PET-OMat-S (machine-learned potential) gives Hf2Si2Ge3C [Fmm2] a unit cell volume (32 atoms) of 604.5 Å³.
r2SCAN+rVV10 predicts that rhombohedral Fr2CsTe2 [R-3m, rhombohedral] has a unit cell volume (hexagonal axes) of 1557 Å³, a number of atoms in the cell of 30 and a volume per atom of 51.91 Å³.
r2SCAN+rVV10 predicts that trigonal Hf3SSe3Te2 [P3m1, trigonal] has a conventional cell volume (9 atoms) of 238.7 Å³.
vdW-DF3-opt2 gives rhombohedral RbKO [R-3m, rhombohedral] a unit cell volume (hexagonal axes, 18 atoms) of 420.7 Å³.
PET-MAD-S 1.6 (machine-learned potential) gives rhombohedral InGa4NAs4 [R3m, rhombohedral] a volume of the unit cell (hexagonal axes, Z = 3) of 636.5 Å³.
DFT (PBEsol) gives tetragonal PtAg3 [P4/mmm, tetragonal] a cell volume of 64.42 Å³, a number of atoms in the cell of 4 and a volume per atom of 16.10 Å³.
GFN1-xTB (tight binding) gives orthorhombic SiGe [Pmma, orthorhombic] a cell volume of 92.40 Å³, a number of formula units Z of 2 and a volume per atom of 23.10 Å³.
DFT (PBEsol) gives monoclinic Cd4Se3O [Cm, monoclinic] a volume of the unit cell of 394.3 Å³, a number of formula units Z of 2 and a volume per atom of 24.64 Å³.
r2SCAN meta-GGA predicts that Ca2Mg6Y [P6/mmm] has a cell volume V of 251.9 Å³ and a number of formula units Z of 1.
HSE06 hybrid DFT gives rhombohedral CoIr3Sb4TeSe3 [R3, rhombohedral] a unit cell volume (hexagonal axes, 36 atoms) of 721.0 Å³.
DFT (PBEsol) gives tetragonal NaFeSe2 [I-4m2, tetragonal] (remark: not the ground state) a conventional cell volume of 164.2 Å³, a number of formula units Z of 2 and a volume per atom of 20.53 Å³.
DFT (PBEsol) gives tetragonal CsRbNaScF6 [P4/nmm, tetragonal] a volume of the unit cell (20 atoms) of 327.5 Å³ and a volume per atom of 16.37 Å³.